We ran GGA-PBEsol on hexagonal AlCu (P6_3/mmc) and found that its lowest optical phonon at the zone centre (negative if imaginary) is 159.4 cm⁻¹.
We ran r²SCAN on monoclinic Li2YSiN3 (C2/m) and found that its magnetic moment is 0.00 μB per atom.
We ran r²SCAN+rVV10 on rhombohedral Bi2HgTe3 (R-3m) and found that its density is 7.92 g/cm³ and its cohesive energy is 2.40 eV/atom.
When AuPO3 (C2221) is calculated with HSE, the calculated band gap is 3.30 eV.
We ran r²SCAN+U+rVV10 on MnInBr3 (Pnma) and found that its largest altermagnetic splitting is 0.09 eV, its mean altermagnetic splitting is 0.008 eV and its lead of the best altermagnetic order over the best other is 0.1 meV per magnetic atom.
We ran r²SCAN, from the optical spectrum on orthorhombic HfPdSb (Pnma) and found that its plasma energy of the free electrons is 2.64 eV.
We ran HSE on monoclinic ZrSe3 (P2_1/m) and found that its calculated band gap is 1.04 eV. Experiment gives ZrSe3 (P21/m) an optical gap of 1.25 eV (ZrSe3 type).
When hexagonal Cu3Al (P6_3/mmc) is calculated with r²SCAN, the formation energy is -0.20 eV per atom. As measured, Cu3Al (phase not stated) has a formation enthalpy of -16.8 kcal/mol (298 K).
We ran r²SCAN on YTeSe (P4/nmm) and found that its volume is 26.4 Å³ per atom.
We ran r²SCAN+rVV10 on rhombohedral Li2ReO3 (R-3c) and found that its magnetic moment is 0.00 μB per atom.
We ran GGA-PBEsol on Heusler YPd2In and found that its density is 9.234 g/cm³, its mean distance to the nearest neighbour is 2.898 Å, its lattice constant a is 6.692 Å and its mean distance from the Y site to its 8 nearest neighbours is 2.898 Å.
When rhombohedral La3Ni7B2 (R-3m) is calculated with PBEsol+DMFT at 600 K with a fixed double counting, paramagnetic, the paramagnet's gap by DMFT is 0.0 eV, the mass enhancement by DMFT is 1.3, the electronic heat capacity coefficient γ by DMFT, per formula unit is 25.0 mJ/(mol K²), the largest instantaneous local moment along one axis by DMFT is 1.04 μB and the paramagnet's largest lasting local moment along one axis by DMFT is 0.1 μB.